r2SCAN run on La2PdAl in R3m, No. 160 finished: spectral width of the hyperbolic regime = 0.00 eV, average interband ε₂ between 800 and 2500 nm = 41
r2SCAN run on Sc6Zn5Sn in Cmmm, No. 65 finished: spectral width of the hyperbolic regime = 0.00 eV, average interband ε₂ between 800 and 2500 nm = 16